{"formula": "ZnMgO2", "sg": "Pna21", "case": "at 600 K", "xc": "r2SCAN", "frequency below which phonons contribute 50% of κL in 100 nm grains [cm-1]": 89, "frequency below which phonons contribute 90% of κL in 100 nm grains [cm-1]": 231}
{"formula": "CuIn0.733Rh0.267O2", "sg": "R-3m", "case": "substitutionally disordered alloy", "xc": "HSE06", "calculated bandgap [eV]": 2.08}
{"formula": "BaLaCu2Ge2", "sg": "P4mm", "xc": "BEEF-vdW", "V/N [Å^3/atom]": 24.3}
{"formula": "Na6GaP3", "sg": "P-1", "xc": "r2SCAN shifted to the HSE06 gap", "index of refraction at 589 nm for light polarized perpendicular to the ab-plane": 2.63, "n (λ = 589 nm, E at 21° to b)": 3.18, "refractive index at 589 nm in a direction 8° from the a axis": 3.20}
{"formula": "1T-tin(IV) selenide", "case": "interstitial H, in the growth that favours it most", "xc": "r2SCAN+rVV10 with HSE06 band edges", "formation energy with the Fermi level at midgap [eV]": 0.82}
{"formula": "SnZn2PbSe4", "sg": "Pmmm", "xc": "HSE06", "calculated bandgap [eV]": 0.00}
{"formula": "Hf3Ge", "sg": "P42/n", "xc": "r2SCAN", "V/N [Å^3/atom]": 20.2}
{"formula": "MnMgAgCl6", "sg": "P-31c", "xc": "r2SCAN+U", "Ag 4d partial density of states at the Fermi level per eV per Ag atom": 0.35, "Mn 3d partial density of states at the Fermi level per eV per Mn atom": 0.45, "Cl 3p partial density of states at the Fermi level per eV per Cl atom": 0.22}